With Boltzmann equation in r2SCAN, with Ba's mass set to 300, we obtain for BaZn$_{2}$N$_{2}$ in I4$_{1}$/amd (temperature: 300, mass of: Ba, mass: 300.0) a share of κ$_{lat}$ due to interband phonon tunnelling at room temperature (r2SCAN, Boltzmann equation, mass substitution on one element) of 7.80 %, a four-phonon contribution to the total scattering rate of heat-carrying phonons at room temperature with one element's mass modified (BTE, r2SCAN) of 12.8 %, a mean free path above which phonons carry half of the heat at room temperature (Boltzmann transport equation, r²SCAN, altered mass for one element) of 14.8 nm, a κ$_{L}$ along a at room temperature (BTE, r2SCAN, one element's mass modified) of 4.67 W/(m K), a b-axis lattice thermal conductivity at room temperature (BTE, r2SCAN) with the atomic mass of one element changed of 4.67 W/(m K) and a lattice thermal conductivity along the c axis at room temperature (BTE, r2SCAN, one element's mass modified) of 1.77 W/(m K).